Simulation summary

| Crystal | Symmetry | Theory | Result |
|---|---|---|---|
| barium vanadium sulfide BaVS₃ | Cc, no. 9 | r²SCAN shifted to the HSE06 gap | refractive index extrapolated to infinite wavelength 2.60; electronic dielectric constant 6.78; n at 589 nm 3.05; long-wavelength birefringence 0.258; double refraction for 589 nm light 0.450; direct optical absorption onset E_onset at 1 μm⁻¹ 2.19 eV |
| rubidium gadolinium chromium oxide Rb₅GdCr₄O₁₆ | P2/m, no. 10 | r²SCAN shifted to the HSE06 gap | refractive index extrapolated to infinite wavelength 1.92; electronic dielectric constant 3.70; n at 589 nm 1.99; long-wavelength birefringence 0.038; double refraction for 589 nm light 0.041; Abbe no. 20 |
| rubidium thulium oxide RbTmO₂ | R-3m, no. 166 | r²SCAN shifted to the HSE06 gap | refractive index extrapolated to infinite wavelength 1.82; electronic dielectric constant 3.31; n at 589 nm 1.85; long-wavelength birefringence 0.054; double refraction for 589 nm light 0.057; Abbe no. 45 |
| rubidium gadolinium thulium sulfide Rb₂GdTmS₄ | P-3m1, no. 164 | r²SCAN+rVV10 shifted to the HSE06 gap | refractive index extrapolated to infinite wavelength 2.16; electronic dielectric constant 4.68; n at 589 nm 2.26; long-wavelength birefringence 0.085; double refraction for 589 nm light 0.108; Abbe no. 15 |
| K2GaAlTe4 | I-4 | r²SCAN+rVV10 shifted to the HSE06 gap | refractive index extrapolated to infinite wavelength 2.45; electronic dielectric constant 6.02; n at 589 nm 2.71; long-wavelength birefringence 0.183; double refraction for 589 nm light 0.173; direct optical absorption onset E_onset at 1 μm⁻¹ 2.69 eV |
| W₂MoTe₂Se₄ | P3m1, no. 156 | r²SCAN+rVV10 shifted to the HSE06 gap | refractive index extrapolated to infinite wavelength 3.62; electronic dielectric constant 13.1; n at 589 nm 4.32; long-wavelength birefringence 0.805; double refraction for 589 nm light 1.254; direct optical absorption onset E_onset at 1 μm⁻¹ 1.50 eV |
| copper aluminum selenide CuAl₃Se₅ | P1, no. 1 | r²SCAN shifted to the HSE06 gap | refractive index extrapolated to infinite wavelength 2.43; electronic dielectric constant 5.89; n at 589 nm 2.57; long-wavelength birefringence 0.026; double refraction for 589 nm light 0.036; Abbe no. 12 |
| ZnSiTeO6 | P-31c | r²SCAN shifted to the HSE06 gap | refractive index extrapolated to infinite wavelength 1.88; electronic dielectric constant 3.53; n at 589 nm 1.91; long-wavelength birefringence 0.092; double refraction for 589 nm light 0.096; Abbe no. 49 |
| barium cerium manganese oxide Ba₃CeMn₂O₉ | P-3m1, no. 164 | r²SCAN+U shifted to the HSE06 gap | refractive index extrapolated to infinite wavelength 2.40; electronic dielectric constant 5.74; n at 589 nm 2.56; long-wavelength birefringence 0.024; double refraction for 589 nm light 0.037; Abbe no. 9.4 |
| cesium tin sulfide Cs₂SnS₁₄ | P2₁/c, no. 14 | r²SCAN+rVV10 shifted to the HSE06 gap | refractive index extrapolated to infinite wavelength 2.26; electronic dielectric constant 5.10; n at 589 nm 2.43; long-wavelength birefringence 0.049; double refraction for 589 nm light 0.075; direct optical absorption onset E_onset at 1 μm⁻¹ 2.50 eV |
| strontium calcium telluride SrCaTe₂ | P4/mmm, no. 123 | r²SCAN+rVV10 shifted to the HSE06 gap | refractive index extrapolated to infinite wavelength 2.38; electronic dielectric constant 5.67; n at 589 nm 2.56; long-wavelength birefringence 0.001; double refraction for 589 nm light 0.001; direct optical absorption onset E_onset at 1 μm⁻¹ 3.19 eV |
| Na₃SF | Pnma, no. 62 | r²SCAN shifted to the HSE06 gap | refractive index extrapolated to infinite wavelength 1.75; electronic dielectric constant 3.06; n at 589 nm 1.80; long-wavelength birefringence 0.005; double refraction for 589 nm light 0.007; Abbe no. 19 |